Simulation summary

CaAg₁₀P₂ [I4/mmm]; DFT (r2SCAN); net magnetic moment: 0.00 μB/formula unit
Mn₂Ni₃Si [P6₃/mmc]; DFT (r2SCAN); net magnetic moment: 0.00 μB/formula unit
MoPt2-type VPt2 [Immm]; DFT (r2SCAN); net magnetic moment: 0.00 μB/formula unit
Li₅CuO₂(O₂)₂ [C2/m]; DFT-PBE; net magnetic moment: 0.00 μB/formula unit
Nd₂FeCoO₆ [P4/mmm]; DFT-PBEsol (remark: another spin order may be lower); net magnetic moment: 10.38 μB/formula unit
C14H9N2Cl [P21]; r2SCAN+D4; net magnetic moment: 0.00 μB/formula unit
NbRh2Zn [Fm-3m]; DFT-PBE; net magnetic moment: 0.00 μB/formula unit
Mn4ScN5 [P3m1]; DFT (r2SCAN); net magnetic moment: 0.00 μB/formula unit
Na₃Au₃Bi₂ [P-3m1]; DFT (r2SCAN); net magnetic moment: 0.00 μB/formula unit
Li₂BeSe₂ [Ibam]; r2SCAN+rVV10; net magnetic moment: 0.00 μB/formula unit
ZnTi₆N₄ [Cmcm]; DFT (r2SCAN); net magnetic moment: 0.00 μB/formula unit
Fe₃SnGe [R-3m]; DFT-PBEsol; net magnetic moment: 5.65 μB/formula unit
Li₂B₂O₃F₂ [Ccc2]; DFT (r2SCAN); net magnetic moment: 0.00 μB/formula unit
K₄YPu₃O₁₂ [P-1]; r2SCAN+U; net magnetic moment: 0.00 μB/formula unit
Co5C8 [F-43m]; DFT-PBEsol (remark: another spin order may be lower); net magnetic moment: 1.00 μB/formula unit
As₂S₁₁ [P1]; r2SCAN+D4; net magnetic moment: 0.00 μB/formula unit